According to r2SCAN + SOC, Hf2 Mn1 [No. 164] has an orbital moments (spins along a, Mn) of -0.035 μB.
At the DFT-r2SCAN level, La1 Ru2 Y1 Zn1 [No. 44] shows a resistivity times mean free path along worst axis of 20.1 ×10⁻¹⁶ Ω m².
According to r2SCAN+rVV10, C15H8F3NO2 [No. 9] has a mean Bader charge (C) of 0.33 e, a mean Bader charge (H) of 0.09 e, a mean Bader charge (O) of -1.20 e, a mean Bader charge (N) of -1.29 e and a mean Bader charge (F) of -0.68 e.
According to r2SCAN+rVV10, Al2 Br8 K1 Tl1 [No. 148] has a volume of 33.1 Å³ per atom.
According to DFT-HSE06, Sr3RhBi3 [C2/m] has a theoretical band gap of 0.00 eV.
According to DFT-r2SCAN, Au1 Ba8 Zn2 [No. 12] has a states at the Fermi level of 0.84 per eV per atom.
At the DFT-r2SCAN level, Ge2 S3 Sc6 Sn1 [No. 12] shows an interband ε2 (3 eV) of 9.5 and an interband ε2 (5 eV) of 7.8.
According to a dielectric-dependent hybrid + SOC, a β-In0.5Al1.5O3/β-Ga1.25Al0.75O3 heterostructure on β-Ga2O3(−201) (remark: this method failed a lab check: barrier for holes) has a hole barrier from the first layer into the second of 0.041 eV.